| Formula | Space group | Case | Functional | Remark | Result |
|---|---|---|---|---|---|
| BaMgAl3 | No. 119 | under uniaxial strain of +2% in the [100] direction, other dimensions fixed | SevenNet-l3i5 (machine-learned potential) | - | ΔE vs. the undeformed cell 1.868 meV atom⁻¹; uniaxial tensile stress (negative in compression) 1.168 GPa |
| Mg4Te3S | No. 8 | - | SCAN+rVV10 | - | atomic volume 30 Å³/atom |
| LiBi(CO3)2 | R-3 | - | r²SCAN | - | convex hull distance ΔE_hull 0.0 meV atom⁻¹; cohesive energy (E_coh) 5.22 eV per atom; theoretical density 5.09 g cm⁻³; ΔEf with SOC -1.555 eV per atom |
| BaCaP | P4/nmm | - | PBEsol+D3(BJ) | - | atomic volume 27 Å³/atom |
| YCu2Al | No. 166 | - | r²SCAN | - | wavelength of the reflectance dip 390 nm; reflectance at the local minimum of the reflection spectrum 32 % |
| Cs4NdPm3Se8 | No. 166 | - | r2SCAN+rVV10 | - | convex hull distance ΔE_hull 1 meV atom⁻¹; theoretical density 5.35 g cm⁻³ |
| K3GaSe3 | P21/c | - | r2SCAN+rVV10 | - | hole effective mass at 10 degrees from the crystallographic c direction 1.8 m0; m*h,b 3.8 m0; effective mass of holes at 10° to the bc-plane normal 10 m0 |
| TaFeOsAl | No. 216 | - | r²SCAN | - | Al 3p orbital occupancy per atom 2.4; normalized first moment of the occupied Al 3p projected density of states about the VBM -3.94 eV |
| Pd13Pt2 | No. 2 | - | r²SCAN | - | DOS at EF 1.33 per eV per atom |
| Y5SeS4 | No. 12 | - | r²SCAN | metallic, and in good metals electrons carry most of the heat | bulk-to-shear modulus ratio 2.05; compressional wave velocity 5.61 km/s; S-wave velocity VS 3.05 km/s; Debye velocity 3.40 km/s; Debye characteristic temperature 363 K; glass limit of κ_lat 0.84 W/m-K |
| Ag6Pb3ZnFe2S12 | I-4 | - | r²SCAN | - | theoretical density 5.30 g cm⁻³; formation energy ΔEcp relative to the most competing phases 98 meV atom⁻¹; cohesive energy (E_coh) 3.32 eV per atom; N(EF) 0.19 per eV per atom |
| Ti3Pd4 | No. 148 | - | r²SCAN | - | E_form -0.6 eV per atom |